Computed values

Crystal  Symmetry  Case  Theory  Change of net moment [μB]
Sr2CaP4  Fdd2, orthorhombic  Vac(Sr)^{0}, Sr-rich chemical potentials  r2SCAN+rVV10  0.0
La3CuSnS7  P6_3, hexagonal  Vac(Sn)^{0}, Sn-rich chemical potentials  r2SCAN  0.0
CaZnSi3O8  P-1, triclinic  Vac(Zn)^{0}, Zn-rich chemical potentials  r2SCAN  0.0
FeSbO2F2  C2/c, monoclinic  Vac(Fe)^{0}, Fe-rich chemical potentials  r2SCAN+U  4
ZnFeSn2O6  P1, triclinic  Vac(Zn)^{0}, Zn-rich chemical potentials  r2SCAN+U  2
Ca3MoO6  P2_1/c, monoclinic  Vac(Ca)^{0}, lattice site 4e, (x, y, z) = (0.23, 0.06, 0.74), at the Ca-rich chemical potential  r2SCAN  0.0